Simulation summary

SrAg₂Sn₂ [I4/mmm, tetragonal]
functional: PBE
cell volume V (10 atoms): 263.7 Å³

diamond-cubic Ge [Fd-3m]
functional: AM05
volume of the unit cell: 183.7 Å³
number of atoms in the cell: 8

CaAs3 [C2/m]
functional: r²SCAN
volume of the unit cell (Z = 4): 374.4 Å³

MgCdTe2 [P-4m2]
functional: PBE
volume of the unit cell: 140.6 Å³
number of formula units Z: 1
volume per atom: 35.15 Å³

AgAl [P6̄m2, hexagonal]
functional: PBEsol
volume of the unit cell (Z = 1): 32.45 Å³

Sn₄Hg₂Se₃Te₃ [Pm, monoclinic]
functional: r²SCAN
unit-cell volume: 375.8 Å³
number of atoms in the cell: 12
volume per atom: 31.32 Å³

GeBi₃SbSe₇ [P3m1, trigonal]
functional: rVV10
volume of the unit cell (12 atoms): 342.2 Å³

Sc2AlN3 [C2/m]
functional: r²SCAN
conventional cell volume: 251.4 Å³
number of atoms in the cell: 24
volume per atom: 10.47 Å³